{"compound": "Mn3(AsO4)(OH)4", "space_group": "Pnma", "method": "DFT-HSE06", "theoretical bandgap energy [eV]": 2.98}
{"compound": "AgCu2SbTe4", "space_group": "I-42m", "system": "under biaxial strain of -0.75% in the (110) plane", "method": "DFT-HSE06", "remark": "doubtful", "theoretical bandgap energy [eV]": 0.35}
{"compound": "Pb7SnTe8", "space_group": "Fm-3m", "method": "GW (G0W0@r2SCAN)", "theoretical bandgap energy [eV]": 0.70}
{"compound": "Cd3Zn2SSe4", "space_group": "R3m", "method": "HISS", "theoretical bandgap energy [eV]": 2.09}
{"compound": "cuprous cyanide (CuCN)", "space_group": "R3m", "method": "revM06", "theoretical bandgap energy [eV]": 6.11}
{"compound": "Sc2GeTe", "space_group": "R-3m", "method": "HSE06 with spin-orbit coupling", "theoretical bandgap energy [eV]": 0.00}
{"compound": "LaAgSnTe3", "space_group": "P21/m", "method": "DFT-HSE06", "theoretical bandgap energy [eV]": 1.15}
{"compound": "Cr4ZnC2P", "space_group": "P-6m2", "method": "DFT-r2SCAN", "theoretical bandgap energy [eV]": 0.00}